Calculated properties

r2SCAN+U gives Mg4Mn5(AsO4)6 (I-4) (element: Mg) a calculated band gap with all the Mg removed of 0.53 eV.